Compound & Space group & Method & Unit cell volume [Å³] & Number of atoms in the cell \\
\hline
Ra4Hf3TiO12 & P4/mmm & HSE06 & 290.2 & 20 \\